Simulation summary

Crystal, Space group, Functional, Δn(ω→0) in the IPA, Static refractive index in the independent-particle approximation
ZrHg3Te2Br6, R-3m, "r2SCAN+rVV10 with independent particles and HSE06's gap, at long wavelengths", 0.010, 2.32
Hg2W2O7, P-1, "r2SCAN with independent particles and HSE06's gap, at long wavelengths", 0.242, 2.20
MgSrSi, Pnma, "r2SCAN with independent particles and r2SCAN's gap, at long wavelengths", 0.345, 4.07
Be2Ba7O6Te3, R-3m, "r2SCAN with independent particles and HSE06's gap, at long wavelengths", 0.031, 2.06
TcSO6F, P2_1/c, "r2SCAN+rVV10 with independent particles and HSE06's gap, at long wavelengths", 0.287, 1.93
Cu2BaO2, I4_1/amd, "r2SCAN with independent particles and HSE06's gap, at long wavelengths", 0.025, 2.24
ZnP2S3, P-1, "r2SCAN+rVV10 with independent particles and HSE06's gap, at long wavelengths", 0.469, 2.55
Nb3Ti6LiO20, Cmm2, "r2SCAN with independent particles and HSE06's gap, at long wavelengths", 0.200, 2.38